First-principles data

Ta2WBe2 (P4/mbm) by r²SCAN => volume of the conventional unit cell (Z = 2) 134.6 Å³